| Compound | Functional | Remark | log₁₀[D_solute/(cm² s⁻¹)] |
|---|---|---|---|
| thallium in copper at −0.8 GPa and 253 °C | PBEsol barriers and modes in the five-frequency model | positive pressure is hydrostatic tension | -19.44 |